Within r2SCAN, SnZn₂S₄ in I4̄2m is found to have an isochoric specific heat at 298 K of 0.418 J/(g K).